DFT results

According to HSE06, ordered NaBa0.5Sr0.5Sb (space group P-4m2, #115) has a formation energy of -0.91 eV atom⁻¹.
According to r²SCAN+rVV10 and r²SCAN, ScInS3 (space group Cmc21) (remark: signs depend on the cell's orientation) has a piezoelectric tensor component e15 of 0.27 C/m2, a piezoelectric tensor component e24 of 0.11 C/m2, a piezoelectric tensor component e31 of 0.24 C/m2, a piezoelectric tensor component e32 of 0.12 C/m2 and a piezoelectric tensor component e33 of -0.02 C/m2.